bcc Mo: calculated and measured properties

Cohesive energy. Calculations give 6.41 eV/atom with the RPA on formation and cohesion (on PBE's orbitals), 6.31 eV/atom with PBE, 6 eV/atom with r2SCAN+rVV10 and 5.63 eV/atom with r2SCAN. Experiment gives 157.5 kcal/mol, or 6.83 eV per atom (bcc, heat of sublimation) and 651 kJ/mol, or 6.75 eV per atom (standard atomisation enthalpy).

Heat capacity at 300 K. Calculations give 23.92 J/(K mol Mo) with PBE, 23.79 J/(K mol Mo) with PBEsol, 23.44 J/(K mol Mo) with PET-OMAD-S (machine-learned potential), 23.75 J/(K mol Mo) with LDA and 23.72 J/(K mol Mo) with r2SCAN. Experiment gives 24.5 J/(mol K) (heat capacity, bcc, 293 K), 24.9 J/(mol K) (heat capacity, bcc, 293 K) and 24.1 J/(mol K) (heat capacity, solid).

Electron-phonon coupling. Calculations give 0.421 with r2SCAN, 0.427 with PBEsol and 0.43 with linear response in r2SCAN. Measurements give 0.41 (bcc).

Density. Calculations give 10.26 g/cm³ with r2SCAN+rVV10, 10.54 g/cm³ with LDA, 10.38 g/cm³ with PBEsol, 10.09 g/cm³ with PBE and 10.18 g/cm³ with r2SCAN. Measurements give 10.2 g/cm³ (bcc, 298 K).

Young's modulus. Calculations give 310 GPa with PBE, 247.5 GPa with PET-OMAD-S (machine-learned potential), 345.3 GPa with r2SCAN+D3(BJ), 329.4 GPa with r2SCAN, 319 GPa with vdW-DF3-opt2, 287.7 GPa with PET-OMat-S (machine-learned potential), 308 GPa with rVV10, 337 GPa with LDA, 370.1 GPa with HSE06, 336 GPa with AM05, 310 GPa with BEEF-vdW, 337 GPa with PBE+D3, 329.8 GPa with PBEsol and 344.4 GPa with MS2. Experiment gives 317 GPa (bcc, 293 K), 325 GPa (bcc), 329 GPa (wire) and 324 GPa (bcc, 298 K).